| Formula | Symmetry | Method | Calculated least direct gap with spin-orbit coupling [eV] |
|---|---|---|---|
| Tl₂PdI₄ | P4/mmm, tetragonal | r2SCAN+rVV10 | 0.73 |
| Cs₃K₂AgSb₂ | R3̄m, rhombohedral | r2SCAN+rVV10 | 1.64 |
| LaAc₂NpO₈ | P2/m, monoclinic | r2SCAN | 0.95 |
| Sr3BiI3 | Pm-3m | r2SCAN+rVV10 | 1.04 |
| Sr3Os2O10 | C2/m | r2SCAN | 0.67 |
| Ag₂Ta₂(P₂O₇)₃ | P6₃/m, hexagonal | r2SCAN | 1.95 |
| RaTe₂ | C2/c, monoclinic | r2SCAN+rVV10 | 0.55 |
| NaLiTa₂Se₄ | P3̄m1, trigonal | r2SCAN | 1.27 |
| Rb₂OsO₂Cl₄ | I4/mmm, tetragonal | r2SCAN+rVV10 | 1.88 |
| AgPb2Cl5 | C2/c | r2SCAN+rVV10 | 2.04 |
| MgHfO₃ | R3̄, rhombohedral | r2SCAN | 5.62 |
| Cs3SbO3 | P213 | r2SCAN+rVV10 | 3.56 |